According to DFT-r2SCAN, Sr2MgH4F2 (I4/mmm) has a unit cell volume (Z = 2) of 254.0 Å³.
According to DFT-PBEsol, Sn3Cd2HgTe6 (P3m1) has a cell volume (Z = 1) of 462.8 Å³.
According to DFT-PBE, TaTi3Si4 (Pmmm) has a cell volume (8 atoms) of 119.8 Å³ and a volume per atom of 14.97 Å³.
At the PET-MAD-S 1.6 (machine-learned potential) level, Ga5PAs4 (I-4m2) shows a volume of the unit cell (20 atoms) of 445.6 Å³ and a volume per atom of 22.28 Å³.